DFT results

ScZrRu2 (Fm-3m, no. 225) / DFT-r2SCAN / volume per atom: 16.8 Å³/atom